At the r²SCAN+rVV10 level, AsBiK4Na2 (P-6m2, #187) shows a unit cell volume (Z = 1) of 281.3 Å³ and a volume per atom of 35.16 Å³.
At the r²SCAN level, FeGaIr2PdTi2Zn (I212121, #24) shows a volume of the conventional unit cell of 444.5 Å³ and a number of formula units Z of 4.
According to B3LYP, As16CaMg7Zn16 (C2/m, #12) has a conventional cell volume of 1630 Å³ and a number of atoms in the cell of 80.
At the r²SCAN level, CGaTi2 (R3m, #160) shows a volume of the conventional unit cell (hexagonal axes, 12 atoms) of 163.7 Å³ and a volume per atom of 13.64 Å³.
According to PET-MAD-S 1.6 (machine-learned potential), Mo2PdTi3 (P4/mmm, #123) has a volume of the conventional unit cell of 94.38 Å³ and a number of atoms in the cell of 6.
According to r²SCAN, AlIr5Sc2Si2 (P4/mbm, #127) has a volume of the unit cell (20 atoms) of 301.4 Å³ and a volume per atom of 15.07 Å³.
At the OFR2 level, FeB-type HfSi (Pnma) shows a unit cell volume (8 atoms) of 134.2 Å³.
At the LDA level, SrCaSn (Pnma) shows a volume of the unit cell (Z = 4) of 388.8 Å³.
According to GGA-PBEsol, AgBr2CsI (I4/mmm, #139) has a cell volume V of 655.6 Å³ and a number of atoms in the cell of 20.
According to PET-OMAD-S (machine-learned potential), Al3GeRu4 (Im-3m, #229) has a volume of the unit cell of 210.1 Å³, a number of formula units Z of 2 and a volume per atom of 13.13 Å³.
At the r²SCAN+rVV10 level, Bi2Cs2Sn (Ibam, #72) shows a volume of the conventional unit cell (20 atoms) of 975.4 Å³.
According to r²SCAN, KMgSb (P4/nmm) has a volume of the conventional unit cell (Z = 2) of 191.6 Å³.
According to GFN1-xTB (tight binding), Al2InP3 (P3m1, #156) has a unit cell volume (6 atoms) of 138.6 Å³.
According to MS2, As2Cd4I3 (Pa-3, #205) has a unit-cell volume of 2216 Å³ and a number of atoms in the cell of 72.
According to r²SCAN+rVV10, Bi2NaTl (P-3m1, #164) has a conventional cell volume of 398.4 Å³ and a number of formula units Z of 3.
At the PET-OMat-S (machine-learned potential) level, O2SeSrV (P4/mmm, #123) shows a unit cell volume of 83.19 Å³, a number of formula units Z of 1 and a volume per atom of 16.64 Å³.
According to r²SCAN, AuLiScTl (F-43m, #216) has a cell volume of 295.5 Å³, a number of formula units Z of 4 and a volume per atom of 18.47 Å³.
According to r²SCAN+U, LuNiO2 (P21/m, #11) has a conventional cell volume (Z = 2) of 114.7 Å³.
At the r²SCAN level, C2Sc3 (P-3m1, #164) shows a unit cell volume of 83.23 Å³ and a number of formula units Z of 1.
According to r²SCAN, Ir2Sn2Zn (P-3m1, #164) has a unit cell volume (Z = 1) of 90.40 Å³.
According to GAM, Nb4InSnC2 (P-6m2) has a volume of the conventional unit cell (Z = 1) of 125.1 Å³.
According to r²SCAN, MgP2Zn2 (P-3m1, #164) has a unit-cell volume of 86.35 Å³ and a number of atoms in the cell of 5.
At the r²SCAN level, NaAgSe (I4/mmm) shows a cell volume (24 atoms) of 750.3 Å³ and a volume per atom of 31.26 Å³.
According to HSE, La2O6S (C2/c, #15) has a cell volume of 495.4 Å³, a number of atoms in the cell of 36 and a volume per atom of 13.76 Å³.
At the PET-OMAD-S (machine-learned potential) level, AlSiTi (P-62m, #189) shows a unit-cell volume (Z = 3) of 133.1 Å³.
According to r²SCAN, Cu2O3 (Pn-3m) has a cell volume V of 100.2 Å³, a number of formula units Z of 2 and a volume per atom of 10.02 Å³.
According to r²SCAN+D3(BJ), SrGaN (P4/nmm) has a conventional cell volume (6 atoms) of 110.2 Å³.
At the MACE-MPA-0 (machine-learned potential) level, CFeLaN (P4/nmm, #129) shows a cell volume V of 96.57 Å³ and a number of atoms in the cell of 8.
At the r²SCAN level, alpha-AlLiO2 (R-3m, #166) shows a conventional cell volume (hexagonal axes, Z = 3) of 95.88 Å³ and a volume per atom of 7.990 Å³.
According to r²SCAN+rVV10, CsCuPtSe5 (P21/m) has a unit cell volume of 421.1 Å³ and a number of atoms in the cell of 16.
According to r²SCAN, Mn2Na3S4 (C2/c, #15) has a volume of the conventional unit cell (36 atoms) of 760.3 Å³.
According to GGA-PBEsol, AuI3Rb (C2/m, #12) has a cell volume V (Z = 4) of 781.4 Å³ and a volume per atom of 39.07 Å³.